Calculated properties

## monoclinic HS2Sb (#12)
HSE06+D3 results
calculated direct band gap: 2.288 eV